First-principles data

1. ordered Cd0.25Zn0.75S0.25Te0.75 in Amm2: DFT-r2SCAN electron effective mass 0.14 m_e
2. KIBr6 in P1: r²SCAN+rVV10 electron effective mass 1.20 m_e
3. ZrFeRhAl in F-43m: DFT-r2SCAN electron effective mass 0.97 m_e
4. ScInAlN3 in P3m1, ε_[0001] = -1.2%, uniaxial: LAK electron effective mass 0.33 m_e
5. TlZnPO4 in P21: DFT-r2SCAN electron effective mass 0.75 m_e
6. MgMoF5 in P21/c: r²SCAN+U electron effective mass 2.00 m_e
7. Zn2Sc3AlO8 in R-3m: revTPSS electron effective mass 0.35 m_e
8. Na2LaAtO6 in R-3: DFT-r2SCAN electron effective mass 0.85 m_e
9. KNaAgBr3 in P21/m: r²SCAN+rVV10 electron effective mass 0.53 m_e
10. BaCdO2 in P3121: DFT-PBEsol electron effective mass 0.41 m_e
11. In3Ga3PAs5 in Pmm2: mTASK electron effective mass 0.06 m_e
12. Ca2OTe in P4/nmm: DFT-r2SCAN electron effective mass 0.37 m_e
13. CdB2SiO6 in R-3: GAM electron effective mass 0.56 m_e
14. LiTl2SnBr5 in Cmc21: r²SCAN+rVV10 electron effective mass 0.48 m_e
15. HfO2 in Pca21, under uniaxial strain of -2.25% in the [001] direction, other dimensions fixed: mBJ (remark: doubtful) electron effective mass 2.09 m_e
16. TlBaPS4 in P21/m: r²SCAN+rVV10 electron effective mass 0.63 m_e